{"compound": "CuPd2Pt", "space_group": "Cmcm", "method": "DFT-HSE06", "remark": "doubtful: it includes the strain energy of another functional's geometry", "ΔE_f [eV per atom]": -0.1}
{"compound": "Ta5VMo6", "space_group": "Immm", "method": "DFT-r2SCAN", "ΔE_f [eV per atom]": -0.2}
{"compound": "CuInIrTi", "space_group": "F-43m", "method": "DFT-r2SCAN", "ΔE_f [eV per atom]": -0.4}
{"compound": "lithium orthoniobate", "space_group": "Pmn21", "method": "DFT-r2SCAN", "ΔE_f [eV per atom]": -2.6}